1. TlCu3Se2 (C2/m), +3% equibiaxial strain in (001): r2SCAN50 calculated bandgap energy 3.37 eV
2. Lu4CuIn3 (P4/mmm), +0.8% equibiaxial strain in (001): PBEsol mean in-plane stress (negative in compression) 0.672 GPa